r2SCAN meta-GGA gives Y₂Ni₃AuSn₄ (space group P4̄m2) a CIE 1976 lightness of 74, an a* value of -1, a yellowness (b*) of 2 and a C* of 3.
HISS gives V₂Al (space group Cmcm) a computed E_gap of 0.00 eV.
r²SCAN + SOC predicts that electrons as charge carriers in copper gallium telluride (space group P3m1) (remark: The undoped crystal's own electrons and holes change the coefficient by 10 μV/K or more up to 10²⁰ per cm³ at 300 K, up to 10²¹ at 600 K and up to 10²¹ at 900 K, and the second set's often at heavier doping and lower temperature too. Those values hang on the overlap, and on giving electrons and holes the same relaxation time. r2SCAN can close a real gap) has a S at carrier concentration 1e+18 cm⁻³ and T = 600 K of -72 μV K⁻¹, a S at carrier concentration 1e+19 cm⁻³ and T = 600 K of -73 μV K⁻¹, a S at carrier concentration 1e+20 cm⁻³ and T = 600 K of -82 μV K⁻¹ and a S at carrier concentration 1e+21 cm⁻³ and T = 600 K of -88 μV K⁻¹.
r²SCAN+rVV10 with HSE06 band edges gives cubic MgAu(100) on a monoclinic MgMoO₄(110) substrate (remark: this method failed a lab check: a barrier's change between two metals on one substrate) an n-type barrier height of 0.52 eV and a p-type barrier height of 4.59 eV.
r2SCAN meta-GGA predicts that Chevrel-phase YMo₆Se₈ has an Y 4d partial density of states at the Fermi level per eV per Y atom of 0.21, a Mo 4d partial density of states at the Fermi level per eV per Mo atom of 0.82 and a Se 4p partial density of states at the Fermi level per eV per Se atom of 0.27.
r2SCAN meta-GGA gives the TaIr/CdZnTe₂(110) contact an interfacial energy γ of 1.44 J m⁻².
r2SCAN meta-GGA predicts that MgCu₃P₂ (space group C2/m) has an intraband plasma frequency of 3.16 eV, an RMS Fermi velocity of 5.08 ×10⁵ m/s, an electrical resistivity times electron MFP of 27.3 ×10⁻¹⁶ Ω m², a lowest plasma frequency ωp of 2.87 eV, a largest principal value of ωp of 3.52 eV and a ρλ product along the best axis of 24.2 ×10⁻¹⁶ Ω m².
r²SCAN+D3(BJ)-ATM predicts that Ti₈AgPdZn₂ (space group I4/mmm) (under uniaxial strain of +0.5% in the [001] direction) has a computed E_gap of 0.00 eV.
r²SCAN+U gives Mn₂Fe(PO₄)₃ (space group C2/c) an ω_max of 1272 cm⁻¹, a maximum ωLO(Γ) of 1272 cm⁻¹, an average phonon frequency of 483 cm⁻¹, a Debye temperature θD from the average phonon frequency of 926 K, a largest phonon band gap of 169 cm⁻¹ and a zero-point energy correction of 89.7 meV/atom.
r2SCAN meta-GGA predicts that NiPd metallic glass (remark: a learned potential made the glass; some cells are partly ordered; this method failed its lab check) has a thermal conductivity (electron + phonon) at 100 K of 4.54 W/(m K), a thermal conductivity (electron + phonon) at 150 K of 6.62 W/(m K), a thermal conductivity (electron + phonon) at 200 K of 8.65 W/(m K), a thermal conductivity (electron + phonon) at 250 K of 10.7 W/(m K), a thermal conductivity (electron + phonon) at 400 K of 16.7 W/(m K) and a thermal conductivity (electron + phonon) at 500 K of 20.6 W/(m K).
r2SCAN meta-GGA gives Ce4Y2O11 (space group P-4m2) a formation energy of -3.70 eV atom⁻¹.
r2SCAN meta-GGA predicts that Cr₃SiP₂ (space group Pnma) has a total magnetic moment per atom of 0.00 μ_B/atom.